Calculated properties

orthorhombic Ni4Co2FeMn in Pmm2, No. 25
functional: WC
remark: another spin order may be lower
net magnetic moment: 11.18 μB/formula unit

rhombohedral NaK3O2 in R-3m, No. 166
functional: HSE06
net magnetic moment: 0.00 μB/formula unit

orthorhombic NiFeB in Ima2, No. 46
functional: PBEsol
net magnetic moment: 2.05 μB/formula unit

orthorhombic Zr2SrBa2O7 in Cmc21, No. 36
functional: r2SCAN
net magnetic moment: 0.00 μB/formula unit

trigonal VTiCs2Br6 in P-3m1, No. 164
functional: r2SCAN+U+rVV10
net magnetic moment: 0.00 μB/formula unit

NaSrZn2Ge2 in P-3m1
functional: r2SCAN
net magnetic moment: 0.25 μB/formula unit

trigonal CuB9N9I in P3, No. 143
functional: r2SCAN+rVV10
net magnetic moment: 0.00 μB/formula unit

tetragonal zinc selenate (ZnSeO4) in I-4, No. 82
functional: r2SCAN
net magnetic moment: 0.00 μB/formula unit

monoclinic MoCu3La4O12 in P21/m, No. 11
functional: r2SCAN+U
remark: the magnetic order is undecided
net magnetic moment: 0.00 μB/formula unit

Ta2IrC in R-3m
functional: r2SCAN
net magnetic moment: 0.00 μB/formula unit

tetragonal Cu2YbCa2O4Cl2 in I4/mmm, No. 139
functional: r2SCAN
net magnetic moment: 0.00 μB/formula unit

cubic titanium disilicide (TiSi2) in Fm-3m, No. 225
functional: AM05
net magnetic moment: 0.17 μB/formula unit

tetragonal Mg2CaH6 in P4/mmm, No. 123
functional: r2SCAN+rVV10
net magnetic moment: 0.00 μB/formula unit

trigonal Al4Co2O9 in P-3, No. 147
functional: r2SCAN
net magnetic moment: 0.00 μB/formula unit

triclinic PdBeF6 in P1, No. 1
functional: r2SCAN
net magnetic moment: 0.00 μB/formula unit

BaEuSi4 in P-3m1
functional: r2SCAN
net magnetic moment: 0.00 μB/formula unit

La3CrTiN6 in Cm
functional: r2SCAN
remark: the magnetic order is undecided
net magnetic moment: 1.00 μB/formula unit

monoclinic InAg23S8Br8 in C2, No. 5
functional: r2SCANh
net magnetic moment: 0.00 μB/formula unit

trigonal PuKRbF6 in P-31c, No. 163
functional: r2SCAN
net magnetic moment: 4.00 μB/formula unit

rhombohedral MoPbF6 in R-3, No. 148
functional: LDA+U+SOC
net magnetic moment: 1.98 μB/formula unit

InFeSeTe in P3m1
functional: rev-vdW-DF2
remark: another spin order may be lower
net magnetic moment: 2.13 μB/formula unit

tetragonal Bi2Nb6O in P-4m2, No. 115
functional: r2SCAN+rVV10
net magnetic moment: 0.00 μB/formula unit

hexagonal titanium(III) bromide (TiBr3) in P63/mcm, No. 193
functional: r2SCAN+rVV10
remark: the magnetic order is undecided
net magnetic moment: 1.0 μB/formula unit

austenitic GaMnNi2
functional: r2SCAN
net magnetic moment: 4.74 μB/formula unit